{"compound": "YBiO3", "space_group": "R3c", "method": "MACE-MPA-0 (machine-learned potential)", "volume of the conventional unit cell (hexagonal axes, Z = 6) [Å³]": 488.3}
{"compound": "IrCu2", "space_group": "P-3m1, No. 164", "method": "DFT-PBEsol", "conventional cell volume (3 atoms) [Å³]": 37.61}
{"compound": "ZrVNbSb", "space_group": "I4/mmm, No. 139", "method": "r2SCAN+D3(BJ)-ATM", "unit cell volume [Å³]": 297.4, "number of atoms in the cell": 16}
{"compound": "strontium nitride fluoride", "space_group": "R-3m, No. 166", "method": "DFT-HSE06", "conventional cell volume (hexagonal axes) [Å³]": 227.4, "number of atoms in the cell": 12, "volume per atom [Å³]": 18.95}
{"compound": "In3GaN4", "space_group": "R-3m", "method": "GFN1-xTB (tight binding)", "volume of the unit cell (hexagonal axes) [Å³]": 322.1, "number of formula units Z": 3}
{"compound": "matlockite-type lead bromofluoride", "method": "rev-vdW-DF2", "volume of the unit cell [Å³]": 133.9, "number of formula units Z": 2}
{"compound": "tungsten phosphide", "space_group": "I41md, No. 109", "method": "DFT-PBEsol", "unit cell volume (Z = 4) [Å³]": 114.5}
{"compound": "MnNi2Al5", "space_group": "I4/mmm, No. 139", "method": "DFT-PBEsol", "unit cell volume [Å³]": 207.3, "number of atoms in the cell": 16}
{"compound": "BaCuSO", "space_group": "Pmmm, No. 47", "method": "DFT-HSE06", "volume of the conventional unit cell [Å³]": 80.62, "number of formula units Z": 1, "volume per atom [Å³]": 20.15}
{"compound": "lanthanum oxyselenide", "space_group": "P-3m1, No. 164", "method": "DFT-PBEsol", "unit cell volume (5 atoms) [Å³]": 100.5}
{"compound": "HfZr2N4", "space_group": "Pnma, No. 62", "method": "DFT-r2SCAN", "unit-cell volume (Z = 4) [Å³]": 327.3}
{"compound": "Lu2Th(CN2)5", "space_group": "Pmmm, No. 47", "method": "DFT-r2SCAN", "conventional cell volume (18 atoms) [Å³]": 276.5}